Calculated properties

Formula, Space group, Case, Method, Computed band gap [eV], expt.
theta-Al2O3, C2/m, "+2.4% uniaxial strain along [100], other dimensions held", HSE06, 6.37, "unstrained Al2O3 (θ, C2/m): band gap = 7.4 eV"